Calculated properties

Mg1 Mn1 Te3 V1 (P6̄m2, no. 187) / r2SCAN+rVV10 / volume of the conventional unit cell (Z = 2) 292.0 Å³
In1 Rh2 Ti1 (Fm3̄m, no. 225) / r2SCAN+SOC / volume of the conventional unit cell 248.3 Å³ / number of formula units Z 4 / volume per atom 15.52 Å³
cubic PbZrO3 (Pm-3m) / AFQMC / volume of the conventional unit cell (5 atoms) 71.02 Å³
rhombohedral Al4C3 (R-3m) / DFT (r2SCAN) / volume of the conventional unit cell (hexagonal axes) 240.7 Å³ / number of atoms in the cell 21